We ran r²SCAN with HSE06 band edges on an aluminum-on-gallium antisite defect in CuPt-ordered GaAlAs₂ (in the growth that favours it most) and found that its E_f(q = 0, EF = E_VBM) is 0.02 eV.
We ran r²SCAN+rVV10 with HSE06 band edges on a sulfur-on-antimony antisite defect in Sb₂Te₂S (R-3m) (in the growth that favours it most) and found that its E_f(q = +1, EF = E_VBM) is 2.04 eV, its E_f(q = 0, EF = E_VBM) is 1.59 eV and its E_f(q = -1, EF = E_VBM) is 1.59 eV.
When S on P's site in HgPbP14 (Pnma) (site 8d at 0.14 0.05 0.14, in the growth that favours it most) is calculated with r²SCAN with HSE06 band edges (remark: further charges may be stable), the E_f(q = +1, EF = E_VBM) is -0.29 eV, the E_f(q = 0, EF = E_VBM) is 1.30 eV and the E_f(q = -1, EF = E_VBM) is 2.74 eV.
When a phosphorus vacancy defect in In₈As₇P (F-43m) (in the growth that favours it most) is calculated with r²SCAN+rVV10 with HSE06 band edges (remark: further charges may be stable), the E_f(q = +1, EF = E_VBM) is 1.48 eV and the E_f(q = 0, EF = E_VBM) is 2.00 eV.